the thorium titanium bromide ThTiBr8 [P-43m, cubic] was studied in r2SCAN+rVV10, where its total magnetic moment equals 0.00 μB per formula unit.
CuFeSeS [I212121, orthorhombic] was studied in r2SCAN, where its net magnetic moment equals 0.00 μB per formula unit.
the sodium strontium arsenide NaSrAs [P-62m, hexagonal] was studied in r2SCAN, where its net magnetic moment equals 0.00 μB/formula unit.
ZnSeO4 [F-43m, cubic] was studied in r2SCAN, where its net moment per formula unit equals 0.00 μB.
Within PBEsol, the Co-Ag compound CoAg [Pm-3m, cubic] (remark: another spin order may be lower) is found to have a net moment of 1.70 μB/formula unit.
Within LDA, the Zr-Au-Al compound Zr10Au3Al3 [Fmm2, orthorhombic] is found to have a total spin moment of 0.00 μB per formula unit.
Within r2SCAN, the Nb-Co-Cu compound NbCoCu [Imma, orthorhombic] (remark: another spin order may be lower) is found to have a total spin moment of 2.21 μB/formula unit.
Within r2SCAN+rVV10, WZ InAs is found to have a total spin moment of 0.00 μB/formula unit.